We ran r²SCAN on Ag1 Rh4 Sc5 (P4/mmm, No. 123) and found that its energy above hull is 0.0 meV/atom, its cohesive energy is 5.39 eV/atom, its states at Fermi level is 0.38 per eV per atom, its unenhanced Sommerfeld coefficient is 9.1 mJ/(mol K²) and its density is 7.17 g/cm³.
We ran r²SCAN on B2 C1 Co2 La1 (I4/mmm, No. 139) and found that its energy above hull is 111 meV/atom, its cohesive energy is 5.85 eV/atom, its states at Fermi level is 0.35 per eV per atom, its unenhanced Sommerfeld coefficient is 4.98 mJ/(mol K²) and its density is 6.84 g/cm³.
When Ag1 K1 Se2 Te1 Zr1 (P2_1/m, No. 11) is calculated with r²SCAN+rVV10, the energy above hull is 0.0 meV/atom, the cohesive energy is 4.18 eV/atom, the states at Fermi level is 0.03 per eV per atom, the unenhanced Sommerfeld coefficient is 0.42 mJ/(mol K²), the density is 5.40 g/cm³ and the formation energy with spin-orbit coupling is -1.184 eV/atom.
When Ir1 Si3 Tb1 (I4mm, No. 107) is calculated with r²SCAN (remark: 4f levels left out), the energy above hull is 0.0 meV/atom, the states at Fermi level is 0.25 per eV per atom, the unenhanced Sommerfeld coefficient is 2.95 mJ/(mol K²), the density is 8.48 g/cm³ and the formation energy with spin-orbit coupling is -0.837 eV/atom.
When Mn1 Pd8 Zn2 (Immm, No. 71) is calculated with r²SCAN, the energy above hull is 73 meV/atom, the cohesive energy is 3.87 eV/atom, the states at Fermi level is 0.51 per eV per atom, the unenhanced Sommerfeld coefficient is 13.3 mJ/(mol K²) and the density is 10.43 g/cm³.
When Au3 Ca2 (Cmcm, No. 63) is calculated with r²SCAN, the energy above hull is 29 meV/atom, the cohesive energy is 3.67 eV/atom, the states at Fermi level is 0.37 per eV per atom, the unenhanced Sommerfeld coefficient is 4.35 mJ/(mol K²), the density is 9.29 g/cm³ and the formation energy with spin-orbit coupling is -0.778 eV/atom.
We ran r²SCAN on Sr2Pt6GaGe (C2/m) and found that its energy above hull is 92 meV/atom, its cohesive energy is 5.20 eV/atom, its states at Fermi level is 0.29 per eV per atom, its unenhanced Sommerfeld coefficient is 6.9 mJ/(mol K²), its density is 11.79 g/cm³ and its formation energy with spin-orbit coupling is -0.716 eV/atom.
When Rh1 Ta2 Ti5 (Fmm2, No. 42) is calculated with r²SCAN, the energy above hull is 122 meV/atom, the cohesive energy is 5.73 eV/atom, the states at Fermi level is 1.28 per eV per atom, the unenhanced Sommerfeld coefficient is 24.16 mJ/(mol K²), the density is 8.82 g/cm³ and the formation energy with spin-orbit coupling is -0.136 eV/atom.
When C1 Cr4 Ga2 N1 (P-3m1, No. 164) is calculated with r²SCAN, the energy above hull is 23 meV/atom, the cohesive energy is 4.28 eV/atom, the states at Fermi level is 0.48 per eV per atom, the unenhanced Sommerfeld coefficient is 9.12 mJ/(mol K²) and the density is 6.66 g/cm³.
When ordered GdBeGe0.5Si0.5 (P-6m2, No. 187) is calculated with r²SCAN, the energy above hull is 0.0 meV/atom, the cohesive energy is 4.72 eV/atom, the states at Fermi level is 0.40 per eV per atom, the unenhanced Sommerfeld coefficient is 2.85 mJ/(mol K²) and the density is 6.59 g/cm³.
We ran r²SCAN on Al1 Ba3 Ge3 (Imm2, No. 44) and found that its energy above hull is 13 meV/atom, its cohesive energy is 3.69 eV/atom, its states at Fermi level is 0.39 per eV per atom, its unenhanced Sommerfeld coefficient is 6.37 mJ/(mol K²) and its density is 5.01 g/cm³.
We ran r²SCAN on Al4 Ir2 La3 (C2/m, No. 12) and found that its energy above hull is 86 meV/atom, its cohesive energy is 5.20 eV/atom, its states at Fermi level is 0.63 per eV per atom, its unenhanced Sommerfeld coefficient is 13.23 mJ/(mol K²), its density is 7.33 g/cm³ and its formation energy with spin-orbit coupling is -0.700 eV/atom.
When Nb5 P1 Si2 (I4/mcm, No. 140) is calculated with r²SCAN, the energy above hull is 49 meV/atom, the cohesive energy is 6.38 eV/atom, the states at Fermi level is 0.52 per eV per atom, the unenhanced Sommerfeld coefficient is 9.84 mJ/(mol K²) and the density is 7.24 g/cm³.
We ran r²SCAN on Sc2MgCo2 (Immm) and found that its energy above hull is 137 meV/atom, its cohesive energy is 3.94 eV/atom, its states at Fermi level is 0.48 per eV per atom, its unenhanced Sommerfeld coefficient is 5.70 mJ/(mol K²) and its density is 4.54 g/cm³.
We ran r²SCAN on Zr10Ga3Sb3 (P-62m) and found that its energy above hull is 23 meV/atom, its cohesive energy is 5.29 eV/atom, its states at Fermi level is 0.47 per eV per atom, its unenhanced Sommerfeld coefficient is 17.8 mJ/(mol K²), its density is 7.21 g/cm³ and its formation energy with spin-orbit coupling is -0.727 eV/atom.
When Cu5 Ge1 P1 (P4/mmm, No. 123) is calculated with r²SCAN, the energy above hull is 34 meV/atom, the cohesive energy is 3.84 eV/atom, the states at Fermi level is 0.26 per eV per atom, the unenhanced Sommerfeld coefficient is 4.27 mJ/(mol K²) and the density is 7.77 g/cm³.